At the HSE06 level, copper(II) sulfate in P2₁/m, No. 11 shows a calculated energy gap of 3.94 eV.